DFT results

At the r2SCAN shifted to the HSE06 gap level, As2Li3Sm [P-3m1] shows a n(0) of 3.33, an electronic part of the relative permittivity (εel) of 11.1, a real refractive index (589 nm) of 3.85, a birefringence Δn at long wavelengths of 0.013, a birefringence at a wavelength of 589 nm of 0.764 and a direct absorption edge (α = 1 μm⁻¹) of 1.46 eV.
At the r2SCAN+rVV10 shifted to the HSE06 gap level, Cs2LuS4Tm [P-3m1] shows a n(0) of 2.19, an electronic part of the relative permittivity (εel) of 4.79, a real refractive index (589 nm) of 2.28, a birefringence Δn at long wavelengths of 0.042, a birefringence at a wavelength of 589 nm of 0.051 and an Abbe no. of 17.
According to r2SCAN+rVV10 shifted to the HSE06 gap, C18H32N8O2 [P-1] has a n(0) of 1.68, an electronic part of the relative permittivity (εel) of 2.81, a real refractive index (589 nm) of 1.71, a birefringence Δn at long wavelengths of 0.244, a birefringence at a wavelength of 589 nm of 0.284 and an Abbe no. of 24.
At the r2SCAN shifted to the HSE06 gap level, NaBS2O8 [P2/c] shows a n(0) of 1.53, an electronic part of the relative permittivity (εel) of 2.34, a real refractive index (589 nm) of 1.54, a birefringence Δn at long wavelengths of 0.030, a birefringence at a wavelength of 589 nm of 0.031 and an Abbe no. of 89.
At the r2SCAN+rVV10 shifted to the HSE06 gap level, C13H15ClMoO3 [P-1] shows a n(0) of 1.85, an electronic part of the relative permittivity (εel) of 3.41, a real refractive index (589 nm) of 1.91, a birefringence Δn at long wavelengths of 0.103, a birefringence at a wavelength of 589 nm of 0.126 and an Abbe no. of 15.
According to r2SCAN shifted to the HSE06 gap, Cs3O8ScV2 [P-3m1] has a n(0) of 1.90, an electronic part of the relative permittivity (εel) of 3.60, a real refractive index (589 nm) of 1.94, a birefringence Δn at long wavelengths of 0.000, a birefringence at a wavelength of 589 nm of 0.002 and an Abbe no. of 28.
According to r2SCAN shifted to the HSE06 gap, RbOH·H2O [Cmc21] has a n(0) of 1.51, an electronic part of the relative permittivity (εel) of 2.29, a real refractive index (589 nm) of 1.52, a birefringence Δn at long wavelengths of 0.035, a birefringence at a wavelength of 589 nm of 0.037 and an Abbe no. of 71.
At the r2SCAN shifted to the HSE06 gap level, CaFNSr [R3m] shows a n(0) of 2.04, an electronic part of the relative permittivity (εel) of 4.15, a real refractive index (589 nm) of 2.15, a birefringence Δn at long wavelengths of 0.004, a birefringence at a wavelength of 589 nm of 0.011 and an Abbe no. of 10.